{"compound": "CsInBiH", "space_group": "P3m1", "method": "r2SCAN+rVV10", "GH [GPa]": 13.06, "VRH-averaged elastic modulus E [GPa]": 32.81, "single-crystal elastic constant C11 [GPa]": 53.79, "single-crystal elastic constant C12 [GPa]": 17.42, "single-crystal elastic constant C13 [GPa]": 13.07}
{"compound": "HfTi2Mg", "space_group": "P4/mmm, No. 123", "method": "GGA-PBEsol", "GH [GPa]": 48.69, "VRH-averaged elastic modulus E [GPa]": 124.4, "single-crystal elastic constant C11 [GPa]": 143.9, "single-crystal elastic constant C12 [GPa]": 68.27, "single-crystal elastic constant C13 [GPa]": 67.68, "single-crystal elastic constant C33 [GPa]": 141.4}
{"compound": "BaSn3S4", "space_group": "Cmmm, No. 65", "method": "PET-OMat-S (machine-learned potential)", "GH [GPa]": 24.63, "VRH-averaged elastic modulus E [GPa]": 63.28, "Poisson's ratio (Hill)": 0.285, "polycrystalline P-wave velocity [km/s]": 4.162, "S-wave velocity of the polycrystalline material [km/s]": 2.283, "Debye temperature (elastic) [K]": 251.6}
{"compound": "ThOF2", "space_group": "Pmmn", "method": "r²SCAN", "remark": "doubtful: the cell is unstable against strain in DFT", "GH [GPa]": 40.86, "VRH-averaged elastic modulus E [GPa]": 113.4, "Poisson's ratio (Hill)": 0.387, "polycrystalline P-wave velocity [km/s]": 4.862, "S-wave velocity of the polycrystalline material [km/s]": 2.086, "Debye temperature (elastic) [K]": 301.2}
{"compound": "Cu2HgSiSe2Te2", "space_group": "C2, No. 5", "method": "GGA-PBEsol", "GH [GPa]": 23.77, "VRH-averaged elastic modulus E [GPa]": 63.18, "Poisson's ratio (Hill)": 0.329, "polycrystalline P-wave velocity [km/s]": 3.792, "S-wave velocity of the polycrystalline material [km/s]": 1.913, "Debye temperature (elastic) [K]": 219.7}
{"compound": "MnCo2In", "space_group": "Fm-3m, No. 225", "system": "on the lattice of MnCo2Al", "method": "PET-OMat-S (machine-learned potential)", "GH [GPa]": 112.8, "VRH-averaged elastic modulus E [GPa]": 305.6, "single-crystal elastic constant C11 [GPa]": 428.0, "single-crystal elastic constant C12 [GPa]": 313.7, "single-crystal elastic constant C44 [GPa]": 177.3, "Poisson's ratio (Hill)": 0.355}
{"compound": "MgHg4S4Se", "space_group": "R3m, No. 160", "method": "GGA-PBEsol", "GH [GPa]": 15.46, "VRH-averaged elastic modulus E [GPa]": 42.56, "single-crystal elastic constant C11 [GPa]": 81.16, "single-crystal elastic constant C12 [GPa]": 51.65, "single-crystal elastic constant C13 [GPa]": 40.96, "single-crystal elastic constant C33 [GPa]": 86.18}
{"compound": "WCu3Al4", "space_group": "Cmmm, No. 65", "method": "MACE-MPA-0 (machine-learned potential)", "GH [GPa]": 46.70, "VRH-averaged elastic modulus E [GPa]": 127.1, "Poisson's ratio (Hill)": 0.361, "polycrystalline P-wave velocity [km/s]": 5.406, "S-wave velocity of the polycrystalline material [km/s]": 2.519, "Debye temperature (elastic) [K]": 353.7}
{"compound": "ScPSe3", "space_group": "P21/m, No. 11", "method": "PET-OMAD-S+D3(BJ) (machine-learned potential)", "GH [GPa]": 18.09, "VRH-averaged elastic modulus E [GPa]": 47.92, "Poisson's ratio (Hill)": 0.324, "polycrystalline P-wave velocity [km/s]": 3.731, "S-wave velocity of the polycrystalline material [km/s]": 1.903, "Debye temperature (elastic) [K]": 230.8}
{"compound": "Ca2SnGeCl8", "space_group": "P-1, No. 2", "method": "rVV10", "GH [GPa]": 9.83, "VRH-averaged elastic modulus E [GPa]": 25.38, "ω_max(Γ) of the simulation cell [1/cm]": 261.2, "Poisson's ratio (Hill)": 0.291}
{"compound": "Ir2PdSi2", "space_group": "P4/mbm, No. 127", "method": "SevenNet-0 (machine-learned potential)", "GH [GPa]": 32.92, "VRH-averaged elastic modulus E [GPa]": 94.54, "single-crystal elastic constant C11 [GPa]": 288.6, "single-crystal elastic constant C12 [GPa]": 262.8, "single-crystal elastic constant C13 [GPa]": 196.2, "single-crystal elastic constant C33 [GPa]": 325.8}
{"compound": "PtNi3Al4", "space_group": "Cmmm, No. 65", "method": "SevenNet-l3i5 (machine-learned potential)", "remark": "doubtful: it relaxed to a cell whose proportions differ from the given one's by over 8%", "GH [GPa]": 26.77, "VRH-averaged elastic modulus E [GPa]": 75.97, "Poisson's ratio (Hill)": 0.419, "polycrystalline P-wave velocity [km/s]": 4.974, "S-wave velocity of the polycrystalline material [km/s]": 1.856, "Debye temperature (elastic) [K]": 268.1}